{"compound": "MoWTaS6", "space_group": "Cm", "system": "(001) biaxial strain, ε = -2%", "method": "r²SCAN+D3(BJ)", "longest Ta–neighbour distance in the first coordination sphere [Å]": 2.458, "out-of-plane strain normal to (001) [%]": 0.575}
{"compound": "In6TaVO8", "space_group": "Pmm2", "system": "+1.6% biaxial strain in the (001) plane", "method": "HSE06", "longest Ta–neighbour distance in the first coordination sphere [Å]": 1.876, "out-of-plane strain normal to (001) [%]": -2.251}